Within r²SCAN, Ca2Ni3PtAs4 (No. 115) is found to have an energy above the ground-state hull of 46 meV per atom, a cohesive energy per atom of 4.26 eV per atom, a DOS(EF) of 0.50 per eV per atom, a γ_band of 11.9 mJ/(mol K²), a theoretical density of 7.41 g cm⁻³ and a formation energy with SOC of -0.731 eV per atom. Within r2SCAN+rVV10, Sc2BiSb (No. 194) is found to have an energy above the ground-state hull of 0.0 meV per atom, a cohesive energy per atom of 4.44 eV per atom, a DOS(EF) of 0.19 per eV per atom, a γ_band of 1.76 mJ/(mol K²), a theoretical density of 6.67 g cm⁻³ and a formation energy with SOC of -0.993 eV per atom. Y4Ga3Si (No. 25) was studied in r²SCAN, where its energy above the ground-state hull equals 2 meV per atom, its cohesive energy per atom equals 4.52 eV per atom, its DOS(EF) equals 0.49 per eV per atom, its γ_band equals 9.28 mJ/(mol K²) and its theoretical density equals 5.27 g cm⁻³. Within r²SCAN, Ni2RhIr2 (No. 164) is found to have an energy above the ground-state hull of 76 meV per atom, a cohesive energy per atom of 5.74 eV per atom, a DOS(EF) of 1.09 per eV per atom, a γ_band of 12.85 mJ/(mol K²), a theoretical density of 15.53 g cm⁻³ and a formation energy with SOC of 0.048 eV per atom. Within r²SCAN, Sr2CaAg3Sn4 (No. 115) is found to have an energy above the ground-state hull of 103 meV per atom, a cohesive energy per atom of 3.16 eV per atom, a DOS(EF) of 0.49 per eV per atom, a γ_band of 11.5 mJ/(mol K²), a theoretical density of 6.15 g cm⁻³ and a formation energy with SOC of -0.427 eV per atom. SrCa2Pd3Pt6 (No. 166) was studied in r²SCAN, where its energy above the ground-state hull equals 5 meV per atom, its cohesive energy per atom equals 5.15 eV per atom, its DOS(EF) equals 0.58 per eV per atom, its γ_band equals 16.3 mJ/(mol K²), its theoretical density equals 12.36 g cm⁻³ and its formation energy with SOC equals -0.771 eV per atom. Ti3AsN (No. 63) was studied in r²SCAN, where its energy above the ground-state hull equals 0.0 meV per atom, its cohesive energy per atom equals 5.74 eV per atom, its DOS(EF) equals 0.44 per eV per atom, its γ_band equals 5.20 mJ/(mol K²) and its theoretical density equals 5.83 g cm⁻³. Within r2SCAN+rVV10, LaY2ScTe4 (No. 10) is found to have an energy above the ground-state hull of 68 meV per atom, a cohesive energy per atom of 4.92 eV per atom, a DOS(EF) of 0.66 per eV per atom, a γ_band of 12.40 mJ/(mol K²), a theoretical density of 6.18 g cm⁻³ and a formation energy with SOC of -1.514 eV per atom. HfPt5As (P4/mmm) was studied in r²SCAN, where its energy above the ground-state hull equals 30 meV per atom, its cohesive energy per atom equals 6.15 eV per atom, its DOS(EF) equals 0.36 per eV per atom, its γ_band equals 5.95 mJ/(mol K²), its theoretical density equals 17.63 g cm⁻³ and its formation energy with SOC equals -0.732 eV per atom. HfBe2 (No. 191) was studied in r²SCAN, where its energy above the ground-state hull equals 3 meV per atom, its cohesive energy per atom equals 4.85 eV per atom, its DOS(EF) equals 0.49 per eV per atom, its γ_band equals 3.48 mJ/(mol K²), its theoretical density equals 8.33 g cm⁻³ and its formation energy with SOC equals -0.199 eV per atom. In the lab, it shows a density of 8.322 g/cm³ (X-ray density). Ca2La3Sb3 (No. 193) was studied in r2SCAN+rVV10, where its energy above the ground-state hull equals 58 meV per atom, its cohesive energy per atom equals 4.33 eV per atom, its DOS(EF) equals 0.39 per eV per atom, its γ_band equals 7.28 mJ/(mol K²), its theoretical density equals 5.66 g cm⁻³ and its formation energy with SOC equals -1.146 eV per atom. Within r2SCAN+rVV10, Cr2RhTe6 (No. 162) is found to have an energy above the ground-state hull of 54 meV per atom, a cohesive energy per atom of 3.52 eV per atom, a DOS(EF) of 0.48 per eV per atom, a γ_band of 10.26 mJ/(mol K²), a theoretical density of 7.05 g cm⁻³ and a formation energy with SOC of -0.372 eV per atom. Ir3Zn5 (Cmmm) was studied in r²SCAN, where its energy above the ground-state hull equals 49 meV per atom, its cohesive energy per atom equals 3.82 eV per atom, its DOS(EF) equals 0.35 per eV per atom, its γ_band equals 6.64 mJ/(mol K²), its theoretical density equals 13.73 g cm⁻³ and its formation energy with SOC equals -0.217 eV per atom. Mo4BeB3 (Pmm2) was studied in r²SCAN, where its energy above the ground-state hull equals 9 meV per atom, its cohesive energy per atom equals 6.08 eV per atom, its DOS(EF) equals 0.40 per eV per atom, its γ_band equals 7.52 mJ/(mol K²) and its theoretical density equals 8.38 g cm⁻³. La2Rh2Au3 (No. 12) was studied in r²SCAN, where its energy above the ground-state hull equals 77 meV per atom, its cohesive energy per atom equals 4.82 eV per atom, its DOS(EF) equals 0.43 per eV per atom, its γ_band equals 7.00 mJ/(mol K²), its theoretical density equals 12.03 g cm⁻³ and its formation energy with SOC equals -0.680 eV per atom. Within r2SCAN+rVV10, BaNiPuSe3 (Cmcm) is found to have an energy above the ground-state hull of 17 meV per atom, a cohesive energy per atom of 4.81 eV per atom, a DOS(EF) of 0.54 per eV per atom, a γ_band of 7.68 mJ/(mol K²), a theoretical density of 7.41 g cm⁻³ and a formation energy with SOC of -1.646 eV per atom.